Calculated properties

orthorhombic NiBaO₂ (Cmcm), at 300 K | r2SCAN+U | κ-weighted median phonon group velocity for transport along the least conductive direction: 1.8 km s⁻¹ | median τph (heat carriers, lowest-κ direction): 3.2 ps
tetragonal Ag₂BeGeS₄ (I4̄) | PET-OMAD-S (machine-learned potential) | min. optical phonon freq. at Γ (imag. as negative): 39.92 cm⁻¹ | average lattice thermal conductivity at 300 K: 1.627 W/m·K | κL (⊥ c, 300 K): 1.664 W/m·K | c-axis κ_lat at 300 K: 1.553 W/m·K | isotopically pure lattice thermal conductivity κ_pure at 300 K, averaged over x, y and z: 1.636 W/m·K
orthorhombic TaCu₂RbTe₄ (Ama2) | DFT-HSE06 | calculated lowest direct bandgap: 1.79 eV
tetragonal Ag₄Sc₅La (P4/mmm) | DFT-r2SCAN | ρλ figure of merit along the worst transport axis: 26.9 ×10⁻¹⁶ Ω m²
monoclinic UBaTe₆ (P2₁/c) | DFT-HSE06 | calculated lowest direct bandgap: 1.37 eV
Ag2BiGaSe4 (P1), P1 order | WC (remark: doubtful: it includes the strain energy of another functional's geometry) | E_f: -0.3 eV per atom
boron phosphide (110)/magnesium fluoride (110) | r2SCAN+rVV10 | work of separation per unit area: 0.20 J/m^2 | shortest interatomic distance across the interface: 1.58 angstrom | interfacial dipole shift: 0.83 eV
disilicon dinitride oxide (010)–bismuth(0001) interface | r2SCAN+rVV10 | equilibrium interfacial distance d0: 2.21 angstrom
rhombohedral NbCuO₃ (R3̄) | DFT-r2SCAN | E_hull: 106 meV/atom | atomization energy per atom: 5.84 eV per atom | volumetric mass density: 5.97 g cm⁻³
monoclinic In₃Cu₂Ca₃ (C2/m) | DFT-r2SCAN | mean Ca Bader volume: 15.5 Å3 | mean Cu Bader volume: 21.1 Å3 | mean In Bader volume: 35.8 Å3
tetragonal FeCaB (P4/nmm) | r2SCAN+rVV10 | interband contribution to ε2 at 0.5 eV: 36 | interband contribution to ε2 at 0.75 eV: 21 | interband contribution to ε2 at 1 eV: 23 | interband contribution to ε2 at 1.25 eV: 17 | interband contribution to ε2 at 1.5 eV: 11 | interband contribution to ε2 at 2 eV: 7.7
K2VBr3F (Immm), on the lattice of K2VCl3F | PET-OMat-S (machine-learned potential) | min. optical phonon freq. at Γ (imag. as negative): 42.53 cm⁻¹